Computed values

With r2SCAN, we obtain for Ta9Si4B in #69 a unit-cell volume (112 atoms) of 1726 Å³ and a volume per atom of 15.41 Å³.
Calculations on Hf4PtCu in P4/mmm with vdW-DF-cx yield a unit cell volume (Z = 1) of 111.5 Å³ and a volume per atom of 18.58 Å³.